Simulation summary

C₅H₄Cl₂Cu₃N₃ in P2₁/m, holes; r2SCAN + SOC (remark: The undoped crystal's own electrons and holes change the coefficient by 10 μV/K or more up to 10¹⁸ per cm³ at 600 K and up to 10²⁰ at 900 K, and the second set's often at heavier doping and lower temperature too. Those values, of which some even have their sign reversed, hang on the gap, and on giving electrons and holes the same relaxation time. r2SCAN usually makes a gap too narrow. HSE06 gives these bands a gap of 2.11 eV; The holes are so heavy that they may hop rather than move in bands, which the calculation assumes); highest power factor normalised by the relaxation time at 300 K 4.9 ×10¹⁰ W/(m K² s); highest power factor normalised by the relaxation time at 600 K 3.4 ×10¹⁰ W/(m K² s); highest power factor normalised by the relaxation time at 900 K 3.0 ×10¹⁰ W/(m K² s)